Within r²SCAN, rhombohedral RhIr (R-3m, rhombohedral) is found to have an EFG asymmetry parameter η at the Rh site of 0.00.
Within r²SCAN, cubic Co2PdTe4 (Fd-3m, cubic) is found to have an EFG asymmetry parameter η at the Te site of 0.00.